Computed values

Formula  Space group  Method  Volume of the unit cell (hexagonal axes, 39 atoms) [Å³]
rhombohedral K₂O₈PbSe₂  R3̄m  GGA-PBEsol  593.2